* rhombohedral Lu-Rh-Ni compound Lu2RhNi3 (R-3m, No. 166): vdW-DF-cx lowest optical phonon at the zone centre (negative if imaginary) 99.85 cm⁻¹
* F-43m CdTe(110) on P4mm PbTiO3(100): r2SCAN+rVV10 with HSE06 band edges valence offset (film less substrate) 1.38 eV, conduction offset (film less substrate) -0.186 eV
* Pt5CuP (P4/mmm), on the lattice of Pt5AgP: DFT-r2SCAN bulk modulus 185 GPa
* Ba12SrCa3Ru8O36 (P-3m1): r2SCAN shifted to the HSE06 gap computed onset above band gap 0.10 eV, onset of direct absorption at 10 per μm 2.99 eV, direct absorption at 589 nm 0.00 per μm, efficiency of an ideal solar cell 0.5 μm thick by direct absorption 7.3 %
* monoclinic Ca2Fe2P2N (C2/m, No. 12): DFT-r2SCAN field gradient Vzz (Ca) -1.10 ×10²¹ V/m², field gradient's asymmetry (Ca) 0.71, quadrupole coupling size (Ca) 1.09 MHz, highest NQR line (Ca) 0.221 MHz, field gradient Vzz (Fe) 2.86 ×10²¹ V/m², field gradient's asymmetry (Fe) 0.86
* Ca2ScIn3 (Cmmm): DFT-r2SCAN mean Bader basin volume (Ca) 15.1 Å³, mean Bader basin volume (Sc) 14.3 Å³, mean Bader basin volume (In) 37.3 Å³
* monoclinic copper nickel fluoride (CuNiF4) (P21/c, No. 14), (001) slab, F termination above F and CuNi, from the bulk band edges: DFT-HSE06 surface electron affinity 4.42 eV
* La5Si3O13 (P63/m), (10-10) surface, ending in 2 O over SiO: DFT-r2SCAN tensile surface stress averaged over directions 0.8 N/m
* hexagonal hafnium molybdenum arsenide (HfMoAs) (P-62m, No. 189): DFT-r2SCAN bulk modulus 196 GPa
* rhombohedral copper cadmium tin sulfide (Cu2CdSn3S8) (R-3m, No. 166): r2SCAN shifted to the HSE06 gap refractive index at 589 nm (across c) 3.42, refractive index at 589 nm (along c) 2.80
* rhombohedral Pb5SiC2 (R3m, No. 160): r2SCAN+rVV10 density of states within about 0.2 eV of the Fermi level 0.233 states/eV per atom
* SrTeF6 (C2/m): r2SCAN shifted to the HSE06 gap refractive index at long wavelengths 1.66, electronic permittivity 2.75, refractive index at 589 nm 1.69, birefringence at long wavelengths 0.051, birefringence at 589 nm 0.046, Abbe number 28
* trigonal Ce3Br7Cl (P3m1, No. 156): DFT-HSE06 computed gap of one spin 4.98 eV
* rhombohedral scandium aluminum oxide (Sc3AlO6) (R-3, No. 148): r2SCAN + SOC valence spin splitting 0.00 meV, valence spin splitting coefficient α 0.00 eV Å, conduction spin splitting 0.00 meV, conduction spin splitting coefficient α 0.00 eV Å
* rhombohedral Ta-Li compound Ta7Li6 (R-3m, No. 166): PET-OMAD-S (machine-learned potential) (remark: without LO-TO splitting) top optical phonon 607 cm-1
* Th7Os3 (P63mc): DFT-r2SCAN reflectance (450 nm) 59 %, reflectance (550 nm) 63 %, reflectance (633 nm) 65 %, reflectance (650 nm) 66 %
* Sr2PdZn3Sn4 (P-4m2): DFT-r2SCAN quadrupole coupling size (Pd) 14.2 MHz, highest NQR line (Pd) 4.26 MHz
* monoclinic lead selenide (Pb6Se5) (C2/m, No. 12): r2SCAN + SOC (remark: The undoped crystal's own electrons and holes change the coefficient by 10 μV/K or more up to 10²⁰ per cm³ at 300 K, up to 10²¹ at 600 K and up to 10²¹ at 900 K, and the second set's often at heavier doping and lower temperature too. Those values, of which some even have their sign reversed, hang on the overlap, and on giving electrons and holes the same relaxation time. r2SCAN can close a real gap. HSE06 gives these bands no gap) undoped conductivity over relaxation time (300 K) 46 ×10¹⁸ per Ω m s, undoped conductivity over relaxation time (600 K) 54 ×10¹⁸ per Ω m s, undoped conductivity over relaxation time (900 K) 62 ×10¹⁸ per Ω m s
* NiPdZn2 (Fm-3m): DFT-r2SCAN colour CIELAB (L*) 79, colour CIELAB (a*) -7, colour CIELAB (b*) -1, colour CIELAB (C*) 7
* tetragonal Cu3GeO4 (I-42m, No. 121): r2SCAN+U colour CIELAB (L*) 37, colour CIELAB (a*) -6, colour CIELAB (b*) -1, colour CIELAB (C*) 6
* Pb3MgSe2Te2 (R3m), +2% biaxial strain in the (10-10) plane: DFT-r2SCAN volume 30.6 Å³/atom
* tetragonal Ca-Mg-Ag compound Ca4MgAg5 (P4/mmm, No. 123): DFT-r2SCAN unscreened plasma energy of free electrons 6.02 eV, lowest plasmon 10.11 eV, plasmonic quality −ε1/ε2 at 633 nm 1.4, sunlight absorbed by an opaque piece 25 %, daylight through a 10 nm film 44 %, width of hyperbolic range 0.00 eV
* KBa2UO5 (Immm): r2SCAN+U energy of formation -3.06 eV/atom
* C (Pmma), no spin: DFT-r2SCAN energy of formation 0.17 eV/atom; vs expt.: C (diamond, Fd-3m): formation enthalpy = 1.89 kJ/mol (298 K, relative to graphite)